{"formula": "La2Pd12Si7(10-11) slab", "sg": "P-3", "xc": "r2SCAN", "vacuum work function [eV]": 3.79}